Calculated properties

monoclinic NaScGeS4 [C2/m] / r2SCAN+rVV10 / total spin moment: 0.00 μB/formula unit
Ni3B2 [C2/c] / r2SCAN / net magnetic moment: 0.00 μB/formula unit
tetragonal Eu3Ta2N6 [I4/mmm] / r2SCAN / magnetic moment: 19.00 μB/formula unit
monoclinic NaCr2RhO8 [C2/m] / r2SCAN+U / M_tot: 0.00 μB per formula unit
tetragonal GdCuOSe [P4/nmm] / PBEsol+SOC (remark: other calculations of this phase find no net moment) / magnetic moment: 6.96 μB/formula unit
monoclinic K3LiAu2P2 [C2/m] / r2SCAN+rVV10 / total spin moment: 0.00 μB/formula unit
rhombohedral Hg2TaVS4 [R3m] / PBEsol (remark: the magnetic order is undecided) / magnetic moment per formula unit: 0.22 μB
cubic BaCeO3 [Pm-3m] / r2SCAN / magnetic moment: 0.00 μB per formula unit
hexagonal SrCo3B2 [P6/mmm] / r2SCAN / total magnetic moment: 0.00 μB/formula unit
KHf2V3O12 [R-3c] / r2SCAN+U / magnetic moment: 0.00 μB/formula unit
monoclinic LiFeF5 [C2/c] / r2SCAN+U / magnetic moment per formula unit: 0.00 μB
LaCr3 [R-3m] / r2SCAN / magnetic moment: 0.00 μB per formula unit